DFT results

## amorphous aluminum hafnium oxynitride (Hf/(Al+Hf) = 0.44, N/(N+O) = 0.5)
r²SCAN+rVV10 results
remark: a learned potential made the glass
mean Born charge (Al): 2.80 e
mean Born charge (Hf): 4.51 e
mean Born charge (N): -2.80 e
mean Born charge (O): -2.36 e

## amorphous Bi$_{0.58}$Nb$_{0.42}$O$_{1.92}$
r²SCAN+rVV10 results
remark: a learned potential made the glass
mean Born charge (Bi): 4.38 e
mean Born charge (Nb): 5.85 e
mean Born charge (O): -2.59 e

## amorphous Al65Si13Hf12Sr10 oxide
r²SCAN+rVV10 results
remark: a learned potential made the glass
mean Born charge (Al): 2.75 e
mean Born charge (Hf): 4.43 e
mean Born charge (O): -1.89 e
mean Born charge (Si): 3.21 e
mean Born charge (Sr): 2.49 e

## amorphous Mg35Si30B27Al8 oxide
r²SCAN+rVV10 results
remark: a learned potential made the glass
mean Born charge (Al): 2.74 e
mean Born charge (B): 2.10 e
mean Born charge (Mg): 2.04 e
mean Born charge (O): -1.65 e
mean Born charge (Si): 3.09 e

## amorphous Sn$_{0.69}$Si$_{0.23}$In$_{0.08}$O$_{1.96}$
r²SCAN+rVV10 results
remark: a learned potential made the glass
mean Born charge (In): 3.31 e
mean Born charge (O): -1.94 e
mean Born charge (Si): 3.41 e
mean Born charge (Sn): 4.01 e

## amorphous In64Sn36 oxide
r²SCAN+rVV10 results
remark: a learned potential made the glass
mean Born charge (In): 3.29 e
mean Born charge (O): -2.12 e
mean Born charge (Sn): 4.03 e

## amorphous Si$_{0.5}$B$_{0.22}$Li$_{0.18}$Al$_{0.1}$O$_{1.57}$
r²SCAN+rVV10 results
remark: a learned potential made the glass
mean Born charge (Al): 2.67 e
mean Born charge (B): 2.19 e
mean Born charge (Li): 1.06 e
mean Born charge (O): -1.61 e
mean Born charge (Si): 3.16 e

## amorphous Si71Sr19La10 oxynitride with 63% N
r²SCAN+rVV10 results
remark: a learned potential made the glass
mean Born charge (La): 3.91 e
mean Born charge (N): -2.43 e
mean Born charge (O): -2.10 e
mean Born charge (Si): 3.11 e
mean Born charge (Sr): 2.51 e

## amorphous Al$_{0.64}$Hf$_{0.36}$O$_{1.68}$
r²SCAN+rVV10 results
remark: a learned potential made the glass
mean Born charge (Al): 2.89 e
mean Born charge (Hf): 4.67 e
mean Born charge (O): -2.10 e

## amorphous Ge$_{0.13}$Sb$_{0.25}$Te$_{0.25}$Se$_{0.37}$
r²SCAN+rVV10 results
remark: a learned potential made the glass
mean Born charge (Ge): 2.47 e
mean Born charge (Sb): 3.02 e
mean Born charge (Se): -2.01 e
mean Born charge (Te): -1.37 e

## amorphous Sb54Se46
r²SCAN+rVV10 results
remark: a learned potential made the glass
mean Born charge (Sb): 2.21 e
mean Born charge (Se): -2.60 e

## amorphous Si$_{0.83}$P$_{0.17}$O$_{2.08}$
r²SCAN+rVV10 results
remark: a learned potential made the glass
mean Born charge (O): -1.57 e
mean Born charge (P): 3.38 e
mean Born charge (Si): 3.26 e

## amorphous Al$_{0.56}$Si$_{0.3}$P$_{0.14}$O$_{1.79}$
r²SCAN+rVV10 results
remark: a learned potential made the glass; the cells have voids
mean Born charge (Al): 2.76 e
mean Born charge (O): -1.66 e
mean Born charge (P): 3.50 e
mean Born charge (Si): 3.16 e

## amorphous Sb$_{0.46}$Se$_{0.54}$
r²SCAN+rVV10 results
remark: a learned potential made the glass
mean Born charge (Sb): 2.65 e
mean Born charge (Se): -2.26 e

## amorphous silicon calcium boron oxynitride (Ca/(Si+Ca+B) = 0.29, B/(Si+Ca+B) = 0.21, N/(N+O) = 0.13)
r²SCAN+rVV10 results
remark: a learned potential made the glass
mean Born charge (B): 2.09 e
mean Born charge (Ca): 2.37 e
mean Born charge (N): -2.02 e
mean Born charge (O): -1.75 e
mean Born charge (Si): 3.14 e

## amorphous Hf$_{0.77}$Nb$_{0.23}$O$_{2.12}$
r²SCAN+rVV10 results
remark: a learned potential made the glass
mean Born charge (Hf): 5.14 e
mean Born charge (Nb): 5.72 e
mean Born charge (O): -2.48 e